Simulation summary

We ran DFT-PBEsol on stannite-type ZnCu₂GeTe₄ (uniaxial strain ε = +0.75% along [100]) and found that its lowest optical phonon at the zone centre (negative if imaginary) is 51.30 cm⁻¹.
We ran DFT-r2SCAN on NbZrN2 in P-6m2 (on the lattice of HfZrN2) and found that its density of states within about 0.2 eV of the Fermi level is 0.491 states/eV per atom.